1. strontium zinc tungstate [P2$_{1}$/c, No. 14], lithium dopant on a zinc site (LiZn), under the most favorable growth conditions for the defect: r2SCAN with HSE06 band edges (remark: The perfect crystal gains by a distortion that a defect or a carrier set off in another calculation, so it is probably unstable at 0 K, and these numbers are for the undistorted form) formation energy with Fermi level at valence band top (charge -1) 1.90 eV
2. alumotantite (aluminum orthotantalate), tantalum self-interstitial (Ta$_{\mathrm{i}}$), under the most favorable growth conditions for the defect: r2SCAN with HSE06 band edges (remark: further charges may be stable) formation energy with Fermi level at valence band top (charge +2) -3.37 eV, formation energy with Fermi level at valence band top (charge +1) 0.35 eV, formation energy with Fermi level at valence band top (charge 0) 4.34 eV
3. Cd$_{2}$ZnSe$_{2}$S [Cmc2$_{1}$, No. 36], nitrogen dopant on a selenium site (NSe), under the most favorable growth conditions for the defect: r2SCAN+rVV10 with HSE06 band edges (remark: further charges may be stable) formation energy with Fermi level at valence band top (charge +1) 4.20 eV, formation energy with Fermi level at valence band top (charge 0) 3.42 eV, formation energy with Fermi level at valence band top (charge -1) 3.69 eV
4. magnesium cadmium selenide (MgCdSe$_{2}$) [P-4m2, No. 115], cadmium on the selenium site (CdSe), under the most favorable growth conditions for the defect: r2SCAN+rVV10 with HSE06 band edges (remark: further charges may be stable) formation energy with Fermi level at valence band top (charge +2) -0.28 eV, formation energy with Fermi level at valence band top (charge +1) 1.35 eV, formation energy with Fermi level at valence band top (charge 0) 3.23 eV, formation energy with Fermi level at valence band top (charge -1) 5.92 eV, formation energy with Fermi level at valence band top (charge -2) 9.09 eV
5. BaZn$_{2}$Si$_{2}$O$_{7}$ [Cmcm, No. 63], phosphorus dopant on a silicon site (PSi), under the most favorable growth conditions for the defect: r2SCAN with HSE06 band edges formation energy with Fermi level at valence band top (charge +1) -2.72 eV, formation energy with Fermi level at valence band top (charge -1) 7.05 eV
6. orthorhombic perovskite calcium titanium trioxide, chlorine dopant on an oxygen site (ClO), Wyckoff position 4c at (0.48, 0.25, 0.58), growth conditions giving the defect its lowest formation energy: r2SCAN with HSE06 band edges (remark: further charges may be stable; By its imaginary polar vibration the perfect crystal would distort at 0 K, and these numbers are for the undistorted form) formation energy with Fermi level at valence band top (charge 0) 2.57 eV
7. stannite Cu2ZnGeS4 [I-42m], Tb on Cu's site, in the growth that favours it most: r2SCAN with HSE06 band edges (remark: further charges may be stable) formation energy with Fermi level at valence band top (charge +2) 1.56 eV, formation energy with Fermi level at valence band top (charge +1) 2.77 eV, formation energy with Fermi level at valence band top (charge 0) 3.53 eV
8. AgCu$_{2}$PS$_{4}$ [Pmn2$_{1}$, No. 31], strontium dopant on a silver site (SrAg), under the most favorable growth conditions for the defect: r2SCAN with HSE06 band edges formation energy with Fermi level at valence band top (charge +1) 0.73 eV, formation energy with Fermi level at valence band top (charge -1) 4.84 eV
9. terbium rhodium iodide (Tb$_{7}$RhI$_{12}$) [R-3, No. 148], iodine vacancy (VI), 18f site at (0.02, 0.59, 0.16), most favorable growth conditions for the defect: r2SCAN+rVV10 with HSE06 band edges (remark: further charges may be stable) formation energy with Fermi level at valence band top (charge +1) 1.14 eV
10. zinc beryllium sulfide (Zn$_{4}$BeS$_{5}$) [I-4m2, No. 119], fluorine dopant on a sulfur site (FS), Wyckoff position 2c at (0, 0.5, 0.25), growth conditions giving the defect its lowest formation energy: r2SCAN with HSE06 band edges formation energy with Fermi level at valence band top (charge +1) 0.40 eV, formation energy with Fermi level at valence band top (charge 0) 3.17 eV, formation energy with Fermi level at valence band top (charge -1) 5.38 eV
11. barium copper sulfide fluoride [P4/nmm, No. 129], fluorine vacancy (VF), under the most favorable growth conditions for the defect: r2SCAN with HSE06 band edges formation energy with Fermi level at valence band top (charge +1) 0.37 eV, formation energy with Fermi level at valence band top (charge 0) 2.34 eV
12. LiAlGe [F-43m], Ge on Al's site, in the growth that favours it most: r2SCAN with HSE06 band edges formation energy with Fermi level at valence band top (charge +1) 0.41 eV, formation energy with Fermi level at valence band top (charge 0) 0.82 eV
13. magnesium tellurite molybdate [P2$_{1}$2$_{1}$2, No. 18], molybdenum vacancy (VMo), under the most favorable growth conditions for the defect: r2SCAN+rVV10 with HSE06 band edges formation energy with Fermi level at valence band top (charge -6) 19.62 eV
14. Li4WO5 [P-1], N on O's site, site 2i at 0.17 0.81 0.57, in the growth that favours it most: r2SCAN with HSE06 band edges formation energy with Fermi level at valence band top (charge +3) -2.29 eV, formation energy with Fermi level at valence band top (charge +2) -1.24 eV, formation energy with Fermi level at valence band top (charge 0) 2.37 eV, formation energy with Fermi level at valence band top (charge -1) 4.05 eV
15. BaSi$_{2}$O$_{2}$N$_{2}$ [Pbcn, No. 60], interstitial hydrogen atom (H$_{\mathrm{i}}$), under the most favorable growth conditions for the defect: r2SCAN with HSE06 band edges formation energy with Fermi level at valence band top (charge +1) -1.15 eV, formation energy with Fermi level at valence band top (charge -1) 5.87 eV
16. kyawthuite (bismuth antimonate) [C2/c, No. 15], lead dopant on a bismuth site (PbBi), under the most favorable growth conditions for the defect: r2SCAN with HSE06 band edges formation energy with Fermi level at valence band top (charge -1) 2.83 eV
17. indium gallium arsenide (InGa$_{7}$As$_{8}$) [F-43m, No. 216], arsenic vacancy (VAs), 16e (0.13, 0.13, 0.13), under optimal growth conditions for forming this defect: r2SCAN with HSE06 band edges (remark: further charges may be stable) formation energy with Fermi level at valence band top (charge +1) 1.37 eV
18. Ba2Sn [Pnma], interstitial H, in the growth that favours it most: r2SCAN with HSE06 band edges (remark: further charges may be stable) formation energy with Fermi level at valence band top (charge +1) 0.70 eV, formation energy with Fermi level at valence band top (charge -1) 0.78 eV
19. hexagonal diyttrium dioxide sulfide, magnesium dopant on an yttrium site (MgY), under the most favorable growth conditions for the defect: r2SCAN with HSE06 band edges (remark: further charges may be stable) formation energy with Fermi level at valence band top (charge 0) 2.27 eV, formation energy with Fermi level at valence band top (charge -1) 2.78 eV
20. YScO3 [Ibca], interstitial Sc, in the growth that favours it most: r2SCAN with HSE06 band edges formation energy with Fermi level at valence band top (charge +3) -9.46 eV, formation energy with Fermi level at valence band top (charge +2) -5.46 eV, formation energy with Fermi level at valence band top (charge 0) 3.63 eV, formation energy with Fermi level at valence band top (charge -1) 8.51 eV, formation energy with Fermi level at valence band top (charge -2) 13.58 eV
21. valentinite (antimony sesquioxide), sulfur dopant on an oxygen site (SO), 8e (0.15, 0.06, 0.86), under optimal growth conditions for forming this defect: r2SCAN with HSE06 band edges (remark: further charges may be stable) formation energy with Fermi level at valence band top (charge 0) 0.66 eV
22. cadmium zinc selenide (CdZnSe$_{2}$) [Cm, No. 8], selenium self-interstitial (Se$_{\mathrm{i}}$), under the most favorable growth conditions for the defect: r2SCAN+rVV10 with HSE06 band edges formation energy with Fermi level at valence band top (charge +2) 1.56 eV, formation energy with Fermi level at valence band top (charge +1) 1.52 eV, formation energy with Fermi level at valence band top (charge 0) 1.83 eV, formation energy with Fermi level at valence band top (charge -1) 4.36 eV, formation energy with Fermi level at valence band top (charge -2) 6.46 eV
23. lithium calcium yttrium bromide (LiCaYBr$_{6}$) [P-31c, No. 163], sodium dopant on a calcium site (NaCa), under the most favorable growth conditions for the defect: r2SCAN+rVV10 with HSE06 band edges (remark: further charges may be stable) formation energy with Fermi level at valence band top (charge +1) 2.15 eV, formation energy with Fermi level at valence band top (charge 0) 1.51 eV, formation energy with Fermi level at valence band top (charge -1) 2.60 eV
24. MgTeO$_{4}$ [P2/c, No. 13], antimony dopant on a tellurium site (SbTe), atomic chemical potentials pinned by the products of host decomposition: r2SCAN with HSE06 band edges (remark: further charges may be stable) formation energy with Fermi level at valence band top (charge 0) 1.57 eV, formation energy with Fermi level at valence band top (charge -1) 3.24 eV